PET-OMAD-S (machine-learned potential) gives Ag4Zn2Si2Se5S3 in P1 a cell volume V (16 atoms) of 355.1 Å³.
PET-OMat-S (machine-learned potential) gives Ta3VCo2 in Fmm2 a unit cell volume of 357.7 Å³ and a number of formula units Z of 4.
r2SCAN+rVV10 predicts that thiospinel CuIr<sub>2</sub>S<sub>4</sub> in Fd-3m, #227 has a unit cell volume of 946.4 Å³, a number of formula units Z of 8 and a volume per atom of 16.90 Å³.
DFT-PBE predicts that NaCl-type CsI has a conventional cell volume of 470.9 Å³ and a number of atoms in the cell of 8.